Crystal & Symmetry & System & Functional & Result \\
\hline
VWC & P3m1 & - & DFT (r2SCAN) & energy above the convex hull 91 meV/atom; cohesion energy 7.08 eV atom⁻¹; electronic density of states at the Fermi level N(E$_{F}$) 0.45 per eV per atom; bare electronic specific heat coefficient γ 3.18 mJ/(mol K²); ρ 11.77 g/cm³; energy of formation including the spin-orbit interaction -0.320 eV atom⁻¹ \\
Pt$_{6}$RhMn & Fm$\bar{3}$m, No. 225 & - & DFT (r2SCAN) & energy above the convex hull 0.0 meV/atom; cohesion energy 5.62 eV atom⁻¹; electronic density of states at the Fermi level N(E$_{F}$) 1.21 per eV per atom; bare electronic specific heat coefficient γ 22.72 mJ/(mol K²); ρ 18.45 g/cm³; energy of formation including the spin-orbit interaction -0.271 eV atom⁻¹ \\
Co$_{7}$Ti$_{2}$ & - & thin film exposing the (001) face, about 12 Å thick, with Ir for the outermost Co & PBEsol+DMFT & coefficient of the T-linear term in the electronic heat capacity 53.442 mJ/(mol K²) \\
Pd$_{14}$TiMg & P4/mmm, No. 123 & - & DFT (r2SCAN) & energy above the convex hull 23 meV/atom; cohesion energy 4.29 eV atom⁻¹; electronic density of states at the Fermi level N(E$_{F}$) 0.91 per eV per atom; bare electronic specific heat coefficient γ 34.2 mJ/(mol K²); ρ 10.85 g/cm³ \\
Mo$_{2}$Y$_{2}$O$_{7}$ & I4$_{1}$/a, No. 88 & - & r²SCAN+U, quasi-harmonic to first order, at constant pressure, with the electrons' part, if any & constant-pressure heat capacity C$_{p}$ at room temperature calculated with r2SCAN+U 219 J/(mol K) \\
FeNb$_{2}$P & P2$_{1}$/m, No. 11 & - & DFT (r2SCAN) & energy above the convex hull 117 meV/atom; cohesion energy 5.81 eV atom⁻¹; electronic density of states at the Fermi level N(E$_{F}$) 0.45 per eV per atom; bare electronic specific heat coefficient γ 4.20 mJ/(mol K²); ρ 7.68 g/cm³ \\
RhRuTiSc & P4mm, No. 99 & - & DFT (r2SCAN) & energy above the convex hull 76 meV/atom; cohesion energy 5.99 eV atom⁻¹; electronic density of states at the Fermi level N(E$_{F}$) 0.25 per eV per atom; bare electronic specific heat coefficient γ 2.36 mJ/(mol K²); ρ 7.96 g/cm³ \\
Nd$_{2}$O$_{2}$(CN$_{2}$) (neodymium dioxymonocyanamide) & P$\bar{3}$m1, No. 164 & - & DFT (r2SCAN) & Cv (T = 50 K) 22.4 J/(mol K); Cv (T = 100 K) 60.9 J/(mol K); Cv (T = 200 K) 107.1 J/(mol K); Cv (T = 298 K) 129.5 J/(mol K); Cv (T = 600 K) 154.7 J/(mol K); Cv (T = 1000 K) 165.2 J/(mol K) \\